Simulation summary

## Cs3KAu2O (Immm)
hybrid DFT (HSE06) results
theoretical band gap: 1.2 eV